Calculated properties

* thallium gadolinium selenide TlGdSe2 in R-3m, No. 166: r2SCAN calculated smallest direct gap 1.65 eV
* Sb2(AsO4)(PO4) in P-1, No. 2: r2SCAN calculated smallest direct gap 4.43 eV
* BaNiSb2O6 in R3, No. 146: r2SCAN+U calculated smallest direct gap 2.74 eV
* cesium silver zirconium fluoride Cs2Ag3ZrF12 in R-3m, No. 166: r2SCAN calculated smallest direct gap 0.88 eV